Simulation summary

## HfZrMo2S4Se4 (C2/m)
r²SCAN+rVV10 results
calculated bandgap: 0.00 eV

## monolayer Bi2Se3 on Ti(10-10)
r²SCAN+rVV10 with HSE06 band edges results
remark: the sheet didn't stay whole; this method failed a lab check: a barrier's change between two contacts, against spectra
E_F − E_v at the interface: 1.26 eV

## Rb2TiP2 (Ibam)
r²SCAN+rVV10 results
V_zz(Rb): -3.41 ×10²¹ V/m²
EFG asymmetry parameter η at the Rb site: 0.65
magnitude of the Rb quadrupole coupling constant: 11.0 MHz
highest nuclear quadrupole resonance frequency of rubidium: 5.88 MHz
V_zz(Ti): -5.18 ×10²¹ V/m²
EFG asymmetry parameter η at the Ti site: 0.03

## chalcopyrite copper gallium selenide
strained cells' levels (r²SCAN, without spin-orbit coupling) results
deformation potential Ξ of the conduction band: 6.7 eV

## monoclinic V6C5 (C2/m), neutral V vacancy (site 2 of 2), 33-atom cell, V-rich
PET-OMAD-S (machine-learned potential) results
formation energy: 4.43 eV

## rhombohedral lanthanum orthoferrite (R-3c), under uniaxial strain of -3% in the [0001] direction, other dimensions fixed
DFT (r2SCAN) results
remark: doubtful
strain energy per atom: 9.480 meV per atom

## Rb2Mg3S4 (Ibam)
r²SCAN+rVV10 results
V_zz(Rb): 1.75 ×10²¹ V/m²
EFG asymmetry parameter η at the Rb site: 0.85
magnitude of the Rb quadrupole coupling constant: 5.65 MHz
highest nuclear quadrupole resonance frequency of rubidium: 3.15 MHz
V_zz(S): -1.20 ×10²¹ V/m²
EFG asymmetry parameter η at the S site: 0.39

## NbNi5 (F-43m)
DFT (r2SCAN) results
imaginary dielectric function ε_2 (interband only) at 3 eV: 19
imaginary dielectric function ε_2 (interband only) at 5 eV: 8.7

## Zr5Sn3S (P63/mcm)
DFT (r2SCAN) results
cell parameter a: 8.557 Å
cell parameter along the c axis: 5.991 Å

## Mn2CoAl (P4_2/mnm)
DFT (r2SCAN) results
ρ_calc: 6.24 g/cm3
energy above the lowest-energy combination of other phases: 37 meV per atom
E_coh: 3.98 eV atom⁻¹
density of states at the Fermi energy: 0.44 per eV per atom

## ScCuGe (P-62m)
DFT (r2SCAN) results
volume: 16.1 A^3/atom

## Ag2AlF5 (Cmcm)
DFT (r2SCAN) results
m_e* along c: 0.50 mₑ
electron effective mass along a: 0.55 mₑ
electron m* (∥ b): 0.61 mₑ